Task: estimate the DFT-r2SCAN result for beta-V2N (P-31m).
Answer: conventional cell volume (9 atoms) 92.97 Å³

Q: What does DFT-r2SCAN give for Cs2AgAlF6 (Fm-3m)?
A: The conventional cell volume (40 atoms) is 657.2 Å³ and the volume per atom is 16.43 Å³.

Task: estimate the r²SCAN+D3(BJ) result for Y2Cl2IBr3 (P1).
Answer: conventional cell volume (8 atoms) 285.7 Å³

Q: What does r²SCAN-L give for SrCaO2 (P4/mmm)?
A: The conventional cell volume is 62.36 Å³, the number of formula units Z is 1 and the volume per atom is 15.59 Å³.

Q: What does PET-OMat-S+D3(BJ) (machine-learned potential) give for HgZnTe2 (R3m)?
A: The conventional cell volume (hexagonal axes) is 758.5 Å³, the number of atoms in the cell is 24 and the volume per atom is 31.60 Å³.

Q: What does BEEF-vdW give for silver antimony sulfide (AgSbS2) (Pnma)?
A: The conventional cell volume (16 atoms) is 404.5 Å³.

Q: What does DFT-r2SCAN give for MgV2Ir3Sb3 (Imm2)?
A: The conventional cell volume is 340.0 Å³, the number of formula units Z is 2 and the volume per atom is 18.89 Å³.

Task: estimate the DFT-HSE06 result for Be6NiO8 (Fm-3m).
Answer: conventional cell volume (60 atoms) 394.3 Å³

Q: What does DFT-PBE give for WTiO4 (Cmmm)?
A: The conventional cell volume is 132.5 Å³ and the number of formula units Z is 2.

Task: estimate the DFT-PBEsol result for MoSi (Pm-3m).
Answer: conventional cell volume (2 atoms) 27.61 Å³

Task: estimate the DFT-r2SCAN result for Ca4Ti3SnSi4O20 (P-1).
Answer: conventional cell volume 374.1 Å³, number of atoms in the cell 32 and volume per atom 11.69 Å³

Q: What does DFT-r2SCAN give for LaRhZn4 (F-43m)?
A: The conventional cell volume (Z = 4) is 402.7 Å³.

Q: What does rev-vdW-DF2 give for ZrSn3S5Te3 (P3m1)?
A: The conventional cell volume is 314.1 Å³ and the number of formula units Z is 1.

Q: What does DFT-r2SCAN give for La3Y2NpN6 (C2/m)?
A: The conventional cell volume is 395.8 Å³ and the number of atoms in the cell is 24.

Q: What does BEEF-vdW give for Ti2BN (Cmcm)?
A: The conventional cell volume (16 atoms) is 163.2 Å³.

Task: estimate the DFT-PBEsol result for barium monosilicide (BaSi) (Cmcm).
Answer: conventional cell volume (Z = 4) 241.0 Å³

Q: What does MACE-MPA-0 (machine-learned potential) give for KLiSn4Cl10 (I422)?
A: The conventional cell volume is 927.5 Å³, the number of formula units Z is 2 and the volume per atom is 28.98 Å³.

Q: What does rev-vdW-DF2 give for germanium diselenide (GeSe2) (P-3m1)?
A: The conventional cell volume is 68.86 Å³ and the number of atoms in the cell is 3.

Task: estimate the DFT-PBEsol result for TaNb2N3 (Cmmm).
Answer: conventional cell volume (Z = 4) 251.6 Å³

Q: What does MS1 give for Li2CdCl2Br2 (Cmmm)?
A: The conventional cell volume is 324.4 Å³, the number of atoms in the cell is 14 and the volume per atom is 23.17 Å³.

Task: estimate the DFT-r2SCAN result for YNpN2 (P4/nmm).
Answer: conventional cell volume (Z = 2) 119.4 Å³

Q: What does PET-MAD-S 1.6+D3(BJ) (machine-learned potential) give for LiBeAs (P4/nmm)?
A: The conventional cell volume is 83.40 Å³ and the number of formula units Z is 2.

Q: What does DFT-r2SCAN give for Zr3Ni6Al2 (Im-3m)?
A: The conventional cell volume (Z = 4) is 623.0 Å³.

Task: estimate the r²SCAN+rVV10 result for rock-salt rubidium hydride (Fm-3m).
Answer: conventional cell volume 210.4 Å³, number of atoms in the cell 8 and volume per atom 26.30 Å³

Task: estimate the DFT-PBEsol result for TiWCP (P-6m2).
Answer: conventional cell volume 98.25 Å³ and number of formula units Z 2

Q: What does optB88-vdW give for Sc3Ru2Zn (P4/mmm)?
A: The conventional cell volume (Z = 1) is 102.9 Å³ and the volume per atom is 17.16 Å³.

Q: What does r²SCAN+rVV10 give for LiCu3Se2 (C2/m)?
A: The conventional cell volume is 397.7 Å³ and the number of atoms in the cell is 24.

Task: estimate the DFT-r2SCAN result for V2Ta5 (I4/mmm).
Answer: conventional cell volume 235.5 Å³ and number of formula units Z 2

Q: What does DFT-PBEsol give for YVN2 (P63/mmc)?
A: The conventional cell volume (Z = 2) is 86.63 Å³ and the volume per atom is 10.83 Å³.

Task: estimate the r²SCAN+rVV10 result for SrPd6Sn4 (P-6m2).
Answer: conventional cell volume 212.9 Å³, number of formula units Z 1 and volume per atom 19.35 Å³

Q: What does DFT-PBEsol give for K3C4S (R-3m)?
A: The conventional cell volume (hexagonal axes, 96 atoms) is 2302 Å³ and the volume per atom is 23.98 Å³.

Task: estimate the DFT-HSE06 result for HfAuPtZn (F-43m).
Answer: conventional cell volume (Z = 4) 272.7 Å³ and volume per atom 17.04 Å³